Within PBEsol, Ca₃BiBrCl₂ (space group P4/mmm, #123) is found to have a conduction-band effective mass of 0.37 m0.

Within r²SCAN+rVV10, C₂₄H₂₀N₂O₆ (space group P1̄, #2) is found to have an electric field gradient Vzz at N of -7.74 ×10²¹ V/m², a quadrupole asymmetry parameter for nitrogen of 0.23, an abs(CQ) for N of 3.82 MHz and a highest NQR transition frequency for N of 3.08 MHz.